Simulation summary

## Cs2SbAs2 (space group C2/m)
r²SCAN+rVV10 results
magnetic moment: 0.00 μB/formula unit

## rock-salt lanthanum monobismuthide
r²SCAN+rVV10 results
magnetic moment: 0.00 μB/formula unit

## sodium silver hafnium oxide Na₃AgHf₂O₆ (space group C2/m)
DFT (r2SCAN) results
magnetic moment: 0.00 μB/formula unit

## nickel gold silicide Ni₉AuSi₂ (space group P4/mmm)
DFT (PBEsol) results
remark: another spin order may be lower
magnetic moment: 1.17 μB/formula unit

## FeVO₄ (iron orthovanadate) (space group Cmcm)
DFT (PBEsol) results
remark: other calculations of this phase find no net moment
magnetic moment: 4.71 μB/formula unit

## Ga3N2O2F11 (space group P21/c)
r²SCAN+rVV10 results
magnetic moment: 0.00 μB/formula unit

## lanthanum manganese fluoride LaMnF₅ (space group C2/c)
r²SCAN+U results
magnetic moment: 0.00 μB/formula unit

## iron gallium arsenide Fe₆GaAs (space group P4/mmm)
DFT (PBE) results
magnetic moment: 11.49 μB/formula unit